Simulation summary

1. Zr₂Pd₂GaBi in I4̄2d, (1 0 1) surface plane, top layer a half-occupied layer of Pd, then ZrBi, Pd and ZrGa, from the bulk band edges: HSE06 hybrid DFT CBM depth below vacuum 3.5 eV
2. PtS2 in P63mc, sheet, 4 layers: TASK (remark: doubtful) CBM depth below vacuum 4.8 eV
3. LiEu4(CN2)3I3 in P63/mmc, (11-21) surface, ending in N over I, from the bulk band edges: r2SCAN meta-GGA CBM depth below vacuum 2.4 eV
4. Bi₃NbO₇ in P1̄, (1 1 0) surface plane, top layer a half-occupied layer of Bi, then 2 O, from the bulk band edges: r2SCAN meta-GGA CBM depth below vacuum 1.9 eV
5. Cs3AlP2 in P21/c, (10-1) surface, ending in Cs over Cs and 2 Cs, from the bulk band edges: r2SCAN+rVV10 CBM depth below vacuum 0.5 eV
6. Sr6SeTe5 in C2/m, (010) surface, 13.9 Å film: HSE06 hybrid DFT CBM depth below vacuum 2.4 eV
7. MgZn2S3 in Cmc21, (100) surface, ending in ZnS over MgS, from the bulk band edges: HSE06 hybrid DFT CBM depth below vacuum 3.2 eV
8. AgMgAlF6 in P-31c, (0001) surface, ending in half a plane of Ag over 3 F, from the bulk band edges: r2SCAN meta-GGA CBM depth below vacuum 2.1 eV
9. MgSiTeO₆ in P3̄1c, (101̄0) surface plane, top layer SiO₂ (out of SiTeO₂), then 2 O, Te (out of SiTeO₂) and 2 O, from the bulk band edges: r2SCAN meta-GGA CBM depth below vacuum 2.5 eV
10. Na₃Sr₂CaSb₂Bi in Amm2, (0 1 0) surface plane, d_slab = 7.0 Å: DFT (PBEsol) CBM depth below vacuum 2.7 eV
11. CaMoO₄ in C2/m, (0 0 1) surface plane, top layer 2 O, then Ca, from the bulk band edges: HSE06 hybrid DFT CBM depth below vacuum 2.7 eV
12. CuNi₂(PO₄)₂ in P2₁/c, (0 1 0) surface plane, top layer O (out of PO₂), then PO (out of PO₂), Ni, O, O, Cu, O, O, Ni and PO₂, from the bulk band edges: r2SCAN+U CBM depth below vacuum 7.7 eV